{"formula": "orthorhombic CN2OS2", "sg": "No. 19", "xc": "HSE06+D3(BJ)", "cell volume V [Å³]": 424.6, "number of atoms in the cell": 24}
{"formula": "cubic WIr7", "sg": "No. 225", "xc": "GFN1-xTB (tight binding)", "cell volume V [Å³]": 488.8, "number of atoms in the cell": 32, "volume per atom [Å³]": 15.27}
{"formula": "monoclinic AsSBr", "sg": "No. 11", "xc": "vdW-DF3-opt1", "cell volume V (6 atoms) [Å³]": 148.8, "volume per atom [Å³]": 24.80}
{"formula": "Cs2PdPt2Se4", "sg": "Fmmm", "xc": "r2SCAN+rVV10", "cell volume V (Z = 4) [Å³]": 1024}
{"formula": "orthorhombic Ni2SnSb", "sg": "No. 38", "xc": "PET-OMat-S (machine-learned potential)", "cell volume V (Z = 2) [Å³]": 134.4}
{"formula": "Hf3IrPdIn3", "sg": "P-6", "xc": "DFT (PBEsol)", "cell volume V (8 atoms) [Å³]": 155.7}
{"formula": "W5TiN6", "sg": "P3m1", "xc": "MACE-MPA-0 (machine-learned potential)", "cell volume V (Z = 1) [Å³]": 142.1}
{"formula": "trigonal NiGa4", "sg": "No. 152", "xc": "r2SCAN meta-GGA", "cell volume V (Z = 3) [Å³]": 239.3}
{"formula": "cubic barium metaplumbate", "sg": "No. 221", "xc": "LAK", "cell volume V [Å³]": 82.40, "number of atoms in the cell": 5}
{"formula": "hexagonal Re2BC", "sg": "No. 187", "xc": "r2SCAN meta-GGA", "cell volume V [Å³]": 40.92, "number of atoms in the cell": 4, "volume per atom [Å³]": 10.23}
{"formula": "cubic Ti3Bi", "sg": "No. 223", "xc": "r2SCAN meta-GGA", "cell volume V [Å³]": 149.8, "number of formula units Z": 2}
{"formula": "tetragonal Ti6CoPd", "sg": "No. 139", "xc": "DFT (PBEsol)", "cell volume V [Å³]": 242.3, "number of formula units Z": 2}
{"formula": "orthorhombic Mg3TeSe2", "sg": "No. 71", "xc": "r2SCAN+rVV10", "cell volume V [Å³]": 266.5, "number of atoms in the cell": 12}
{"formula": "orthorhombic MgTcB4", "sg": "No. 47", "xc": "r2SCAN meta-GGA", "cell volume V (Z = 1) [Å³]": 52.38}
{"formula": "monoclinic Pb2MnSnCl8", "sg": "No. 10", "xc": "r2SCAN+U+rVV10", "cell volume V (Z = 1) [Å³]": 343.6, "volume per atom [Å³]": 28.63}
{"formula": "epsilon-indium sulfide", "xc": "r2SCAN meta-GGA", "cell volume V (hexagonal axes) [Å³]": 669.1, "number of formula units Z": 6}
{"formula": "ScIn3Se6", "sg": "R3", "xc": "r2SCAN+rVV10", "cell volume V (hexagonal axes, 30 atoms) [Å³]": 756.0}
{"formula": "hexagonal aluminum antimonide", "sg": "No. 194", "xc": "MACE-MPA-0 (machine-learned potential)", "cell volume V [Å³]": 94.70, "number of formula units Z": 2, "volume per atom [Å³]": 23.68}
{"formula": "NiGeO3", "sg": "R-3", "xc": "HSE06 hybrid DFT", "cell volume V (hexagonal axes, 30 atoms) [Å³]": 287.7}
{"formula": "orthorhombic ScPtAl", "sg": "No. 62", "xc": "r2SCAN meta-GGA", "cell volume V [Å³]": 209.6, "number of atoms in the cell": 12}
{"formula": "tetragonal CuAl3", "sg": "No. 139", "xc": "DFT (PBEsol)", "cell volume V (Z = 2) [Å³]": 118.1, "volume per atom [Å³]": 14.76}
{"formula": "monoclinic Sr3Nd4O9", "sg": "No. 9", "xc": "r2SCAN0", "cell volume V (64 atoms) [Å³]": 979.2}
{"formula": "orthorhombic SiGe9", "sg": "No. 44", "xc": "DFT (PBEsol)", "cell volume V [Å³]": 462.0, "number of formula units Z": 2}
{"formula": "triclinic W4Nb", "sg": "No. 2", "xc": "r2SCAN meta-GGA", "cell volume V [Å³]": 81.23, "number of formula units Z": 1}